Simulation summary

The (0001) surface plane of hexagonal Ca1 Li1 Sn1 (space group P-6m2, no. 187) was studied in r2SCAN, where its surface energy σ equals 0.6 J/m2.
tetragonal Ag1 Cd1 Cu1 Se4 Si1 (space group I-4, no. 82) was studied in r2SCAN, where its square of the largest thickness-shear coupling factor k equals 1.6 %, its maximum e31,f equals 0.22 C/m2 and its maximum piezoelectric energy-harvesting figure of merit (FOM) equals 0.5 GPa.
triclinic Ag4 Pb2 S2 Se1 Te3 (space group P1, no. 1) was studied in PBEsol, where its mean density of states in a window of roughly ±0.4 eV centred on EF equals 0.590 states/eV per atom.
Within r2SCAN, triclinic H6 K2 O6 Ru1 (space group P-1, no. 2) is found to have a volume of 10 Å³/atom.
orthorhombic Ag1 F8 Na2 Pb1 (space group Cmmm, no. 65) was studied in r2SCAN, where its nearest-neighbour bond length d(Ag–F) equals 2.01 Å, its nearest-neighbour bond length d(Pb–F) equals 2.06 Å and its nearest-neighbour bond length d(Na–F) equals 2.25 Å.
The neutral Sc vacancy in tetragonal Hf1 Pt9 Sc2 (space group P4/mmm, no. 123) (24-site supercell) was studied in r2SCAN, where its average outward breathing displacement of the defect's nearest neighbours equals -0.041 Å and its displacement d_max of the most displaced host atom equals 0.112 Å.
Within r2SCAN, the (112) surface of Mn4Ir3Ge (space group Pmmm) is found to have a surface energy σ of 1.7 J/m2.
Within r2SCAN, monoclinic Co3 Sb1 Sn5 (space group P2/m, no. 10) is found to have a net magnetic moment μ of 0.0 μB per atom.
Within r2SCAN+U, Ba2CoWO6 (space group Fm-3m) is found to have an average Bader charge of Ba of 1.60 e, an average Bader charge of Co of 1.44 e, an average Bader charge of W of 3.14 e and an average Bader charge of O of -1.30 e.
orthorhombic Am1 N3 P1 (space group C2221, no. 20) was studied in r2SCAN, where its ρλ along the worst axis equals 921 ×10⁻¹⁶ Ω m² and its transport spin polarisation equals 100 %.
Within Boltzmann equation in PET-MAD, on a structure that the potential relaxed and DFT didn't, tetragonal Cu2 Ge2 Rb1 S6 Tl1 (space group P4cc, no. 103) (temperature: 300) is found to have a relative weight of the Wigner coherence term in κ_lat at 300 K (BTE with an ML interatomic potential) of 51.53 %, a 4-phonon scattering normalised by total scattering for heat-transporting modes at 300 K (phonon Boltzmann equation, MLFF) of 17.8 %, a cutoff MFP giving half of the total lattice thermal conductivity at 300 K by the BTE with a machine-learned force field of 2.7 nm, a κph(300 K) along a from Boltzmann transport with a machine-learned force field of 0.24 W m-1 K-1, a b-axis lattice thermal conductivity at 300 K (machine-learned interatomic potential, phonon BTE) of 0.24 W m-1 K-1 and a lattice thermal conductivity κL in the c direction at 300 K from the phonon BTE with a machine learning interatomic potential of 1.09 W m-1 K-1.
tetragonal Hf1 Na2 O6 Re1 (space group I4/m, no. 87) was studied in r2SCAN, where its ε2^inter(0.5 eV) equals 1.3, its ε2^inter(0.75 eV) equals 0.45, its ε2^inter(1 eV) equals 0.19, its ε2^inter(1.25 eV) equals 0.06, its ε2^inter(1.5 eV) equals 0.01 and its ε2^inter(2 eV) equals 0.00.